DFT results

Crystal; System; Theory; Remark; Vertical CTL (+3 → +2) vs. VBM [eV]; E_C − E_t, vertical transition +3 → +2 [eV]; Vertical CTL (+2 → +3) vs. VBM [eV]; E_C − E_t, vertical transition +2 → +3 [eV]; Vertical CTL (+2 → +1) vs. VBM [eV]; E_C − E_t, vertical transition +2 → +1 [eV]
a-ZrO₂; substitutional rhenium on the zirconium site (ReZr), ⟨…⟩ over sites; HSE06; "this method missed its lab check; a learned potential made the glass"; 2.76; 2.45; 0.68; 4.53; 3.64; 1.57